Computed values

r²SCAN+U+rVV10 gives InMnCl6 (space group No. 5) an electron mass (at 19° from the normal to the bc plane) of 2.1 m_e, an electron mass (along b) of 3.4 m_e and an electron mass (at 19° from c) of 3.7 m_e.

r2SCAN predicts that Bi2GdO4F (space group No. 123) has a magnetic moment of 0.00 μB per atom.

r²SCAN shifted to the HSE06 gap gives sodium lanthanum sulfate (space group No. 2) a refractive index at long wavelengths of 1.64, an electronic permittivity of 2.68, a refractive index at 589 nm of 1.65, a birefringence at long wavelengths of 0.039, a birefringence at 589 nm of 0.041 and a Abbe number of 84.

r2SCAN predicts that monoclinic double perovskite MoCaSr2O6 has a mean phonon frequency (Sr) of 126 cm-1, a mean phonon frequency (Ca) of 259 cm-1, a mean phonon frequency (Mo) of 261 cm-1 and a mean phonon frequency (O) of 393 cm-1.

r2SCAN predicts that Ag2RhLa8 (space group No. 12) has a permittivity at 633 nm (ε1) of -11 and a permittivity at 633 nm (ε2) of 21.

r²SCAN + spin-orbit coupling gives LiVO2 (space group C2/m) an orbital moments (spins along b, V) of -0.037 μB.

r²SCAN with HSE06 band edges gives V_Zr in ZrMg4N4 (space group No. 2) (growth conditions giving the lowest defect formation energy) (remark: further charges may be stable) a formation energy with Fermi level in mid gap of 4.68 eV.

r²SCAN+U predicts that Np3NaCs4O12 (space group No. 139) has a theoretical band gap of 1.43 eV.

r2SCAN predicts that Y3LaB24 (space group No. 65) has a states at the Fermi level per eV per atom of its element (La 5d) of 0.21, a states at the Fermi level per eV per atom of its element (La 4f) of 0.16, a states at the Fermi level per eV per atom of its element (Y 4d) of 0.37 and a states at the Fermi level per eV per atom of its element (B 2p) of 0.055.

r2SCAN gives Zn7Cu2Ni2 (space group No. 44) a density of 8.26 g/cm³.

r²SCAN+rVV10 predicts that a film of P6_3mc ZnO(10-10) on P6_3/mmc MoTe2(0001) has a work of separation of 0.538 J/m², a shortest distance across of 3.02 Å and an interface dipole of 0.512 eV.

r²SCAN+U shifted to the HSE06 gap gives KCr3S2O14H6 (space group No. 166) an onset of direct absorption at 1 per μm of 5.20 eV, a theoretical onset above band gap of 0.74 eV, an onset of direct absorption at 10 per μm of 6.23 eV, a direct absorption at 589 nm of 0.00 per μm and an efficiency of an ideal solar cell 0.5 μm thick by direct absorption of 0.0 %.